DFT results

PBE predicts that rhombohedral Sb ((0001) plane strained biaxially by -1%) has a lowest q = 0 optical phonon frequency ν_opt (minus sign if imaginary) of 111.5 cm-1.
PBE gives rock-salt ScAs (space group Fm-3m) (+2.4% biaxial strain in the (001) plane) a lowest q = 0 optical phonon frequency ν_opt (minus sign if imaginary) of 196.6 cm-1.
optB88-vdW gives Cd2SeTe (space group P-4m2) (+3% biaxial strain in the (001) plane, other dimensions held) a lowest q = 0 optical phonon frequency ν_opt (minus sign if imaginary) of 34.49 cm-1.
PET-OMat-S (machine-learned potential) gives Al2 As1 In1 Sb2 (space group I-4m2) a lowest q = 0 optical phonon frequency ν_opt (minus sign if imaginary) of 47.86 cm-1, a mean κ_lat (T = 300 K) of 10.67 W m⁻¹ K⁻¹, a 300 K lattice thermal conductivity (LTC) transverse to the c axis of 12.26 W m⁻¹ K⁻¹ and an average lattice thermal conductivity of the isotopically pure crystal at room temperature of 10.74 W m⁻¹ K⁻¹.
PBEsol predicts that hexagonal La2O3 ((0001) plane strained biaxially by -2.4%) has a lowest q = 0 optical phonon frequency ν_opt (minus sign if imaginary) of 103.6 cm-1, a mean κ_lat (T = 300 K) of 5.176 W m⁻¹ K⁻¹, a 300 K lattice thermal conductivity (LTC) transverse to the c axis of 5.344 W m⁻¹ K⁻¹, a c-axis phonon thermal conductivity κph at room temperature of 4.841 W m⁻¹ K⁻¹ and an average lattice thermal conductivity of the isotopically pure crystal at room temperature of 5.178 W m⁻¹ K⁻¹.
PBEsol gives intermetallic TiMo2 (space group I4/mmm) a lowest q = 0 optical phonon frequency ν_opt (minus sign if imaginary) of 223.2 cm-1, a basal-plane resistivity due to electron-phonon scattering at room temperature of 6.814 uOhm cm, a c-axis electron-phonon resistivity at room temperature of 15.73 uOhm cm, a λe-ph of 0.317 and a mean free path of electrons at room temperature of 9.706 nm.
PBEsol gives antifluorite Mg2Sn (space group Fm-3m) (on the lattice of Mg2Pb) a lowest q = 0 optical phonon frequency ν_opt (minus sign if imaginary) of 178.3 cm-1.
PBEsol gives magnesium mercury selenide (Mg3HgSe4) (space group P-43m) a lowest q = 0 optical phonon frequency ν_opt (minus sign if imaginary) of 38.49 cm-1, a ⟨ε∞⟩ of 6.132, a mean κ_lat (T = 300 K) of 3.021 W m⁻¹ K⁻¹, an average lattice thermal conductivity of the isotopically pure crystal at room temperature of 3.088 W m⁻¹ K⁻¹, a static refractive index n(0) averaged over directions of 2.476 and a birefringence Δn (ne − no) of 0.000.